{"compound": "CuNi₄Hf", "space_group": "F-43m", "method": "DFT (r2SCAN)", "net moment [μB/formula unit]": 0.00}
{"compound": "LaCaNaTe₃", "space_group": "Imm2", "method": "DFT (r2SCAN)", "net moment [μB/formula unit]": 0.00}
{"compound": "Fe₃Rb₄F₁₃", "space_group": "P2/m", "method": "r²SCAN+U", "net moment [μB/formula unit]": 0.00}
{"compound": "NiPd₂Pt₂Co₃", "space_group": "P-4m2", "method": "PBEsol+SOC", "remark": "another spin order may be lower", "net moment [μB/formula unit]": 7.88}
{"compound": "β-GaSe", "space_group": "P6₃/mmc", "method": "HSE06+D3", "net moment [μB/formula unit]": 0.00}
{"compound": "Gd3KNa2S6", "space_group": "C2/m", "method": "DFT-PBEsol", "remark": "another spin order may be lower", "net moment [μB/formula unit]": 21.0}
{"compound": "NbTi₂NiN₅", "space_group": "P-1", "method": "DFT (r2SCAN)", "net moment [μB/formula unit]": 0.00}
{"compound": "Mg4Co2O7", "space_group": "Cmc21", "method": "PBE+U", "net moment [μB/formula unit]": 0.00}
{"compound": "Ta₄GeP", "space_group": "P4/mcc", "method": "DFT (r2SCAN)", "net moment [μB/formula unit]": 0.00}
{"compound": "SnBi₈Ge₅O₂₄", "space_group": "I-4", "method": "r²SCANh", "net moment [μB/formula unit]": 0.00}
{"compound": "SrBaLi₂P₂", "space_group": "Pnnm", "method": "hybrid DFT (HSE06)", "net moment [μB/formula unit]": 0.00}
{"compound": "HgKAs", "space_group": "P6₃/mmc", "method": "r²SCAN+rVV10", "net moment [μB/formula unit]": 0.00}